{"formula": "Sc2NbWC3H", "sg": "R-3m", "xc": "r2SCAN meta-GGA", "unit cell volume (hexagonal axes) [Å³]": 545.8, "number of formula units Z": 6}
{"formula": "Al4GeO8", "sg": "C2/m, No. 12", "xc": "rigid-ion Morse (force field)", "unit cell volume (26 atoms) [Å³]": 248.8}